According to r2SCAN+rVV10, RbBrCl (space group I4/mmm) has a cell volume of 424.0 Å³ and a number of atoms in the cell of 12. According to DFT (PBEsol), Co₄ZrHf (space group P3̄m1) has a conventional cell volume of 157.4 Å³, a number of formula units Z of 2 and a volume per atom of 13.11 Å³. According to rev-vdW-DF2, zinc-blende InAs (space group F-43m) has a unit cell volume of 231.9 Å³ and a number of formula units Z of 4. At the r2SCAN meta-GGA level, Y2ZrAs3 (space group I4/mmm) shows a cell volume V of 275.9 Å³ and a number of atoms in the cell of 12.